DFT results

TiRuW2N4 (Pmm2)
functional: rSCAN
remark: doubtful: it includes the strain energy of another functional's geometry
formation energy: -0.53 eV per atom